Calculated properties

Within PBEsol, the (10-10) surface of Ca2IrZn6 (P-3m1) (9.6 Å film) is found to have an electron work function of 2.98 eV.
A (10-11) slab of magnesium indium nitride (MgIn<sub>2</sub>N<sub>2</sub>) (R-3m) (outermost layer In, subsurface N) was studied in r²SCAN, where its electron work function equals 4.44 eV.
Within r²SCAN, intermetallic ZrFeCo (013) (Imma) is found to have an electron work function of 3.87 eV.
Within r²SCAN, a (100) thin film of chromium phosphide (CrP) (~9 Å thick, outermost Cr replaced by Mo) is found to have an electron work function of 4.81 eV.
Within r²SCAN, the (100) surface of SrMg3Si3 (Cmcm) (ending in SrMg3Si3 over SrMg3Si3) is found to have an electron work function of 3.73 eV.
intermetallic La<sub>3</sub>Ag<sub>2</sub>In<sub>4</sub> (20-1) (C2/m) (outermost layer La, subsurface Ag) was studied in r²SCAN, where its electron work function equals 2.40 eV.
The (11-20) surface of VMo2CrN4 (P-6m2) (4.1 Å film) was studied in mBEEF, where its electron work function equals 4.07 eV.
intermetallic SrPt<sub>3</sub>Al<sub>2</sub> (0001) (P6/mmm) (outermost layer 3 Pt, subsurface SrAl<sub>2</sub>) was studied in r²SCAN, where its electron work function equals 4.87 eV.
A (001) slab of lutetium cobalt germanide (LuCo<sub>2</sub>Ge<sub>2</sub>) (I4/mmm) (outermost layer Ge, subsurface 2 Co) was studied in r²SCAN, where its electron work function equals 4.60 eV.
A (100) slab of strontium gold silicide (SrAuSi<sub>3</sub>) (I4mm) (outermost layer SrAuSi<sub>3</sub>, subsurface SrAuSi<sub>3</sub>) was studied in r²SCAN, where its electron work function equals 3.64 eV.
Within r²SCAN, the (011) surface of MgB7 (Imma) (ending in 2 B over MgB2) is found to have an electron work function of 5.04 eV.
Within r²SCAN, Sr<sub>2</sub>CuZnO<sub>2</sub>Se<sub>2</sub> (10-11) (P3m1) (outermost layer Zn, subsurface Se) is found to have an electron work function of 5.11 eV.
Within HISS, a (11-20) slab of niobium tungsten molybdenum carbide (Nb<sub>2</sub>WMoC<sub>4</sub>) (P3m1) (4.4 Å slab) is found to have an electron work function of 4.14 eV.
Within r²SCAN, the (201) surface of Y4RhSe3 (Cmmm) is found to have an electron work function of 3.05 eV.
Within r²SCAN, L1₀-ordered AgAu (100) is found to have an electron work function of 4.67 eV.
Within r²SCAN, intermetallic Ir<sub>2</sub>BeAl (210) (Fm-3m) is found to have an electron work function of 4.63 eV.
The (150) surface of NbMoB (Cmcm) was studied in r²SCAN, where its electron work function equals 4.52 eV.
Within r²SCAN, a (0001) slab of zirconium cadmium lead boride (Zr<sub>5</sub>Cd<sub>4</sub>PbB<sub>8</sub>) (P-6m2) is found to have an electron work function of 3.80 eV.
D011 NiAl<sub>3</sub> (121) (spin-restricted) was studied in r²SCAN, where its electron work function equals 4.18 eV.
Within r²SCAN, intermetallic Ca<sub>2</sub>PdPtSn<sub>4</sub> (100) (Amm2) (outermost layer a half layer of CaPd, subsurface Sn) is found to have an electron work function of 3.12 eV.
A (01-12) slab of molybdenum oxide (Mo<sub>2</sub>O<sub>3</sub>) (R-3c) was studied in r²SCAN, where its electron work function equals 3.94 eV.
intermetallic Na<sub>7</sub>Cd<sub>5</sub> (20-1) (C2/m) was studied in r2SCAN+rVV10, where its electron work function equals 2.61 eV.
Within r²SCAN, a (100) slab of praseodymium chromium boride (PrCrB<sub>4</sub>) (Pbam) (outermost layer B, subsurface B and PrCrB) is found to have an electron work function of 3.99 eV.
Within PBEsol, a (105) slab of strontium iridium germanide (SrIr<sub>2</sub>Ge<sub>2</sub>) (I4/mmm) is found to have an electron work function of 3.44 eV.
Within r²SCAN, the (011) surface of LaZn2GaAl (Imm2) (ending in half a plane of La over Al) is found to have an electron work function of 3.11 eV.
A (11-2) slab of copper germanide (Cu<sub>13</sub>Ge<sub>2</sub>) (P-1) was studied in r²SCAN, where its electron work function equals 4.85 eV.
Tm<sub>3</sub>As<sub>2</sub>S<sub>3</sub> (110) (I4/mmm) was studied in r²SCAN, where its electron work function equals 3.37 eV.
A (0001) slab of scandium rhodium phosphide (ScRh<sub>6</sub>P<sub>4</sub>) (P-6) (outermost layer ScRh<sub>3</sub>P, subsurface Rh<sub>3</sub>P<sub>3</sub>) was studied in r²SCAN, where its electron work function equals 4.36 eV.
Within r²SCAN, intermetallic MnAu<sub>3</sub>Al (20-1) (P2<sub>1</sub>/m) is found to have an electron work function of 4.80 eV.
Within r²SCAN, alpha-PdBi<sub>2</sub> (010) (C2/m) (outermost layer a half layer of PdBi<sub>2</sub>, subsurface PdBi<sub>2</sub>) is found to have an electron work function of 4.22 eV.
intermetallic W<sub>3</sub>Mo (111) (Fm-3m) (outermost layer Mo, subsurface W) was studied in r²SCAN, where its electron work function equals 4.13 eV.
Within HSE06, the (100) surface of LaZnAl (Pnma) (11.5 Å film) is found to have an electron work function of 4.08 eV.